DFT results

Cd5STe4 in R3m by Stillinger-Weber (force field) -> cell volume (hexagonal axes) 959.9 Å³, number of atoms in the cell 30, volume per atom 32.00 Å³
ScTiMn3Fe in C2/m by r²SCAN -> unit cell volume 353.8 Å³, number of atoms in the cell 24